DFT results

## calcium bismuth phosphide Ca3BiP [Pnma]
r2SCAN+rVV10 results
isochoric heat capacity (50 K): 46.0 J/(mol K)
isochoric heat capacity (100 K): 83.0 J/(mol K)
isochoric heat capacity (200 K): 110.0 J/(mol K)
isochoric heat capacity (298 K): 117.5 J/(mol K)
isochoric heat capacity (600 K): 123.0 J/(mol K)
isochoric heat capacity (1000 K): 124.0 J/(mol K)

## Fe3Ge2 [R-3m]
r2SCAN results
isochoric heat capacity (50 K): 23.0 J/(mol K)
isochoric heat capacity (100 K): 67.5 J/(mol K)
isochoric heat capacity (200 K): 104.5 J/(mol K)
isochoric heat capacity (298 K): 115.0 J/(mol K)
isochoric heat capacity (600 K): 122.0 J/(mol K)
isochoric heat capacity (1000 K): 124.0 J/(mol K)

## K3NpO4(O2) [P21/c]
r2SCAN results
isochoric heat capacity (50 K): 58 J/(mol K)
isochoric heat capacity (100 K): 120 J/(mol K)
isochoric heat capacity (200 K): 181 J/(mol K)
isochoric heat capacity (298 K): 208 J/(mol K)
isochoric heat capacity (600 K): 236 J/(mol K)
isochoric heat capacity (1000 K): 244 J/(mol K)

## diiron arsenide (Fe2As) [P4/nmm]
r2SCAN results
isochoric heat capacity (50 K): 19.2 J/(mol K)
isochoric heat capacity (100 K): 46.2 J/(mol K)
isochoric heat capacity (200 K): 65.1 J/(mol K)
isochoric heat capacity (298 K): 70.2 J/(mol K)
isochoric heat capacity (600 K): 73.5 J/(mol K)
isochoric heat capacity (1000 K): 74.4 J/(mol K)